Calculated properties

According to DFT-LDA, CaMg3O4 (Pm-3m) (remark: doubtful: it includes the strain energy of another functional's geometry) has an energy relative to the composition-weighted average of CaO and MgO in their Fm-3m forms of 130.8 meV atom⁻¹.